Calculated properties

Crystal, Space group, Case, Functional, Result, observed
Sr2MgMoO6, I4/m, "(001) surface, ending in MgMoO4 over Sr2O2, from the bulk band edges", HSE06 hybrid DFT, surface electron affinity 3.50 eV, -
MoO3, #7, "(010) face, O-terminated, with MoO beneath, from the bulk band edges", r2SCAN meta-GGA, surface electron affinity 6.12 eV, MoO3 (Pnma): surface electron affinity 6.4 eV
InAl2P2As, #119, "(100) face, 4.0-Å-thick slab", GGA-PBEsol, surface electron affinity 3.71 eV, -
nine-layer rhombohedral BaRuO3, -, "(10-11) face, BaO-terminated, with Ba beneath, from the bulk band edges", HSE06 hybrid DFT, surface electron affinity 1.71 eV, -
InBr2, Pnna, "(001) surface, 15.5 Å film", GGA-PBEsol, surface electron affinity 4.19 eV, -
PtTeCl2, #2, "freestanding sheet, layer number N = 1", vdW-DF-cx, surface electron affinity 5.42 eV, -
ZnInAlTe3Se, P1, "(001) surface, ending in half a plane of In over Te, from the bulk band edges", HSE06 hybrid DFT, surface electron affinity 3.22 eV, -
TiPtSe4, -, freestanding sheet, GGA-PBEsol, electron affinity 4.72 eV, -